With PBEsol+D3(BJ), we obtain for LaBi2O4Cl (P4/mmm, tetragonal) a unit-cell volume of 134.5 Å³ and a number of atoms in the cell of 8.
Calculations on Sr3Nb2ZrO9 (P-3m1, trigonal) with WC yield a unit cell volume (Z = 1) of 201.0 Å³.